DFT results

HSE06 gives Ca2Nb3O8 (C2/m) an electronic permittivity of 5.38, a refractive index of 2.32, a birefringence of 0.680, a reflectance below the gap of 0.158 and an electronic polarisability of 24.5 Å³ per formula unit.
HSE06 predicts that Ag2CdZn3Ga2S8 (P1) has an electronic permittivity of 5.38, a refractive index of 2.32, a birefringence of 0.029, a reflectance below the gap of 0.158 and an electronic polarisability of 48.1 Å³ per formula unit.
r2SCAN predicts that monoclinic CaZn2F6 (No. 12) has an electronic permittivity of 2.18, an ionic permittivity of 6.84, a refractive index of 1.48, a birefringence of 0.019, a reflectance below the gap of 0.037 and an electronic polarisability of 8.20 Å³ per formula unit.
r2SCAN gives triclinic LiAl(PO4)(OH) (No. 2) an electronic permittivity of 2.64, an ionic permittivity of 4.25, a refractive index of 1.62, a birefringence of 0.029, a reflectance below the gap of 0.057 and an electronic polarisability of 6.77 Å³ per formula unit. Experimentally, it has a refractive index of 1.613 (montebrasite, at 589 nm, least principal value).